DFT results

GeSn6C (P3m1), (0001) plane strained biaxially by -1.2% / PBEsol (remark: without LO-TO splitting) / highest zone-center phonon 508 cm-1
MnCd3S3Se (P4/mmm) / PET-OMat-S (machine-learned potential) (remark: not the ground state) / volume 20.8 Å³/atom
Sn2Si2CGe3 (Amm2), pressurized to 6 GPa / HSE06 / density of states within about 0.2 eV of the Fermi level 0.072 states/eV per atom
monolayer molybdenum sulfide selenide stacked on monolayer molybdenum diselenide / r2SCAN+rVV10 with HSE06 band edges (remark: this method failed a lab check: barrier for holes) / hole barrier from the lower sheet into the upper 0.640 eV
CaEuO2H2Br2 (P3m1) / HSE06 / theoretical least direct gap 2.81 eV
γ-magnesium orthosilicate, interstitial H atom, defect formation energy minimized over growth conditions / r2SCAN with HSE06 band edges / formation energy with Fermi level in mid gap 1.94 eV
Al2SnB2O6F2 (I41/amd), In substituting for Sn / HSE06 / transition level above valence band (+1/0) 0.72 eV / transition level below conduction band (+1/0) 4.61 eV / transition level above valence band (0/-1) 2.36 eV / transition level below conduction band (0/-1) 2.97 eV
Hf2Se5 (C2/m) / r2SCAN+rVV10 / magnetic moment 0.00 μB/atom